Simulation summary

- triclinic Cr$_{2}$Ti$_{3}$Nb(PO$_{4}$)$_{6}$ [P1]: r2SCAN+U m*$_{DOS}$ (electrons) 17 m_e, effective conduction band density of states (300 K) 1.8e+21 cm⁻³, ΔE to next CB (same spin) 0.18 eV, valence-band density-of-states effective mass 11 m_e, valence-band effective DOS at 300 K 9.7e+20 cm⁻³, energy separation to the next valence band of the same spin 0.05 eV
- monoclinic CaGa$_{6}$Te$_{10}$ [C2]: r2SCAN+rVV10 m*$_{DOS}$ (electrons) 1.6 m_e, effective conduction band density of states (300 K) 5.1e+19 cm⁻³, energy offset of the second conduction band from the first 0.08 eV, m$_{h}$* 0.89 m_e, valence-band density-of-states effective mass 1.1 m_e, valence-band effective DOS at 300 K 2.7e+19 cm⁻³
- wurtz-stannite Cu$_{2}$CdSiSe$_{4}$: DFT (r2SCAN) m*$_{DOS}$ (electrons) 0.12 m_e, effective conduction band density of states (300 K) 1.1e+18 cm⁻³, energy offset of the second conduction band from the first 0.70 eV, m$_{h}$* 0.83 m_e, valence-band density-of-states effective mass 1.1 m_e, valence-band effective DOS at 300 K 2.7e+19 cm⁻³
- monoclinic Tl$_{2}$MnZr$_{2}$Se$_{6}$ [C2/m]: r2SCAN+rVV10 m*$_{DOS}$ (electrons) 2.9 m_e, effective conduction band density of states (300 K) 1.2e+20 cm⁻³, ΔE to next CB (same spin) 0.03 eV, m$_{h}$* 0.60 m_e, valence-band density-of-states effective mass 1.4 m_e, valence-band effective DOS at 300 K 4e+19 cm⁻³